C3VZr5 (C2/m)
functional: r2SCAN meta-GGA
total spin moment: 0.00 μB/formula unit

HfRh (Pm-3m)
functional: r2SCAN meta-GGA
total spin moment: 0.00 μB/formula unit

Mn2PdPt (Pmmm)
functional: PBEsol+SOC
remark: not the ground state
total spin moment: 8.70 μB/formula unit

Co2CuTa (P4/mmm)
functional: r²SCAN+rVV10
remark: other calculations of this phase find no net moment
total spin moment: 1.02 μB/formula unit

FePb3SeTe3 (R3m)
functional: r²SCAN+rVV10
remark: not the ground state
total spin moment: 3.99 μB/formula unit

H4Ni7Rh4 (I4/mmm)
functional: r2SCAN meta-GGA
remark: the magnetic order is undecided
total spin moment: 3.60 μB/formula unit

Tl23AgMg4Cl32 (Cmmm)
functional: HSEsol
total spin moment: 0.00 μB/formula unit

Br6Li3Sc (C2/m)
functional: r2SCAN meta-GGA
total spin moment: 0.00 μB/formula unit

Ag3F6Sr (Cmmm)
functional: r2SCAN meta-GGA
total spin moment: 0.00 μB/formula unit

O3TiY (R3c)
functional: HSE06 hybrid DFT
total spin moment: 1.0 μB/formula unit

Li3Ti3V5Co8Si8 (Pmm2)
functional: r2SCAN meta-GGA
total spin moment: 0.00 μB/formula unit

N3NbTi2 (Immm)
functional: r2SCAN meta-GGA
total spin moment: 0.00 μB/formula unit